r2SCAN+rVV10 predicts that RbAuCl4 [C2/c] (at 300 K) has a κL along a in a single 100 nm grain of 0.48 W/(m·K), a lattice thermal conductivity along the b axis within a single 100 nm grain of 0.42 W/(m·K) and a lattice thermal conductivity along the c axis within a single 100 nm grain of 0.38 W/(m·K).

r2SCAN+rVV10 gives Cs₂KBP₂ [No. 12] (absolute temperature 300 K) a κL along a in a single 100 nm grain of 0.37 W/(m·K), a lattice thermal conductivity along the b axis within a single 100 nm grain of 0.51 W/(m·K) and a lattice thermal conductivity along the c axis within a single 100 nm grain of 0.37 W/(m·K).